ThCuAsO (P4/nmm) by DFT-r2SCAN -> elastic stiffness constant C11 262 GPa, elastic stiffness constant C12 78.0 GPa, elastic stiffness constant C13 95.0 GPa, elastic stiffness constant C33 165 GPa, elastic stiffness constant C44 70.7 GPa, elastic stiffness constant C66 72.6 GPa